First-principles data

When BiSb3STe5 in Pm is calculated with rev-vdW-DF2, the volume of the conventional unit cell is 329.2 Å³ and the number of formula units Z is 1.
We ran r²SCAN+rVV10 on Ac3GeBr3 in Pm-3m and found that its volume of the conventional unit cell is 253.3 Å³ and its number of formula units Z is 1.
We ran Stillinger-Weber (force field) on ZnCdSSe in P3m1 and found that its volume of the conventional unit cell is 189.6 Å³ and its number of formula units Z is 2.
When MgPtO4H2 in P21/c is calculated with r2SCAN, the volume of the conventional unit cell (Z = 2) is 133.9 Å³.
We ran rev-vdW-DF2 on corundum-type V2O3 and found that its volume of the conventional unit cell (hexagonal axes, 30 atoms) is 290.1 Å³.
When Be3S2O8Cl2 in I-4 is calculated with HSE06, the volume of the conventional unit cell is 824.4 Å³ and the number of formula units Z is 4.
We ran r2SCAN on Be3BN3 in R3m and found that its volume of the conventional unit cell (hexagonal axes) is 137.3 Å³ and its number of formula units Z is 3.
When NbTa2CN2 in P-6m2 is calculated with r2SCAN, the volume of the conventional unit cell is 66.06 Å³ and the number of atoms in the cell is 6.
We ran r²SCAN+rVV10 on CdCaS2 in R-3m and found that its volume of the conventional unit cell (hexagonal axes) is 256.4 Å³ and its number of atoms in the cell is 12.
When SnPbZr2Hf4B10 in P3m1 is calculated with r2SCAN, the volume of the conventional unit cell (18 atoms) is 221.6 Å³.
When NaLiTa2O6 in P4/mmm is calculated with SevenNet-0 (machine-learned potential), the volume of the conventional unit cell is 125.5 Å³ and the number of formula units Z is 1.
We ran optB86b-vdW on WAl6Ca4O16 in I-43m and found that its volume of the conventional unit cell is 826.7 Å³ and its number of formula units Z is 2.
We ran PBEsol on ZnCN2 in R-3m and found that its volume of the conventional unit cell (hexagonal axes, 12 atoms) is 126.1 Å³.
When Ca2STe in P4/mmm is calculated with HSE06, the volume of the conventional unit cell is 112.5 Å³ and the number of formula units Z is 1.
We ran r²SCANh on CrMnO4 in I41/a and found that its volume of the conventional unit cell is 442.1 Å³ and its number of atoms in the cell is 48.
When AlGa2P3 in I-4m2 is calculated with GFN1-xTB (tight binding), the volume of the conventional unit cell (12 atoms) is 265.3 Å³.
When MnRbCl3 in P63/mmc is calculated with r²SCAN+U, the volume of the conventional unit cell (10 atoms) is 272.2 Å³ and the volume per atom is 27.22 Å³.
We ran LDA on HfSnO4 in F-43m and found that its volume of the conventional unit cell (24 atoms) is 696.7 Å³.
We ran PBEsol on Zn2MgTe3 in P63mc and found that its volume of the conventional unit cell is 355.9 Å³ and its number of formula units Z is 2.
We ran r2SCAN on Be16Hf6B7 in Fm-3m and found that its volume of the conventional unit cell (Z = 4) is 1124 Å³ and its volume per atom is 9.690 Å³.
When V3RuO8 in Pmmm is calculated with PBEsol, the volume of the conventional unit cell (12 atoms) is 116.7 Å³.
When Sb2AsTe in C2/m is calculated with PET-MAD-S 1.6 (machine-learned potential) (remark: doubtful), the volume of the conventional unit cell is 890.7 Å³ and the number of formula units Z is 8.
When TaBa2KO5 in Immm is calculated with MACE-MPA-0 (machine-learned potential), the volume of the conventional unit cell (Z = 2) is 331.7 Å³ and the volume per atom is 18.43 Å³.
When W3NbS8 in P63/mmc is calculated with PBE+D3(BJ), the volume of the conventional unit cell is 423.1 Å³ and the number of formula units Z is 2.
We ran GFN1-xTB (tight binding) on ordered PbS0.25Se0.75 in I4/mmm (remark: doubtful: the cells may differ in a second way, such as a distortion that only some of them made, so their differences needn't come from the stated change) and found that its volume of the conventional unit cell (32 atoms) is 809.0 Å³ and its volume per atom is 25.28 Å³.
When TlPbGaCl6 in P3 is calculated with r2SCAN, the volume of the conventional unit cell is 241.2 Å³, the number of formula units Z is 1 and the volume per atom is 26.80 Å³.
We ran LDA on BN in P-6m2 and found that its volume of the conventional unit cell (Z = 2) is 34.86 Å³.
We ran r2SCAN on NbTa2P3 in R32 and found that its volume of the conventional unit cell (hexagonal axes, 18 atoms) is 285.4 Å³.
We ran r²SCAN+U+rVV10 on MnTlFrCl4 in P21/m and found that its volume of the conventional unit cell is 436.2 Å³ and its number of formula units Z is 2.
We ran r²SCAN+U on Ni2Li3SbO6 in C2/m and found that its volume of the conventional unit cell is 224.4 Å³ and its number of atoms in the cell is 24.
When AlRuMg2 in P63/mmc is calculated with PBEsol, the volume of the conventional unit cell (8 atoms) is 138.9 Å³.
When ordered In0.6Ga0.4As in Cm is calculated with PBE, the volume of the conventional unit cell is 543.1 Å³ and the number of atoms in the cell is 20.